Within r²SCAN, Al4As2Se3 (Imm2) is found to have a calculated density of 3.75 g/cm^3, a signed distance to the hull of all other phases (positive above) of 6 meV per atom and a crystal binding energy relative to isolated atoms of 3.91 eV per atom.

Ti5NbRh2 (P-4m2, no. 115) was studied in r²SCAN, where its calculated density equals 7.033 g/cm^3, its avg. NN distance rNN equals 2.575 Å, its lattice parameter a equals 5.074 Å, its lattice constant c equals 4.934 Å and its mean Ti-site bond distance (CN = 14) equals 2.921 Å.

Within r²SCAN, K2CdO2 (Pbcn, no. 60) is found to have a calculated density of 3.88 g/cm^3, a signed distance to the hull of all other phases (positive above) of -22 meV per atom and a crystal binding energy relative to isolated atoms of 2.99 eV per atom.

Within r²SCAN, V4WCr3 (Pmmm, no. 47) is found to have a calculated density of 8.58 g/cm^3.